{"formula": "Au2TeSe", "sg": "Cm", "xc": "r2SCAN+rVV10", "imaginary part of the interband dielectric function at 3 eV": 5.6, "imaginary part of the interband dielectric function at 5 eV": 12}
{"formula": "ScCd3", "sg": "P63/mmc", "xc": "r2SCAN", "imaginary part of the interband dielectric function at 0.5 eV": 87, "imaginary part of the interband dielectric function at 0.75 eV": 64, "imaginary part of the interband dielectric function at 1 eV": 35, "imaginary part of the interband dielectric function at 1.25 eV": 28, "imaginary part of the interband dielectric function at 1.5 eV": 19, "imaginary part of the interband dielectric function at 2 eV": 14}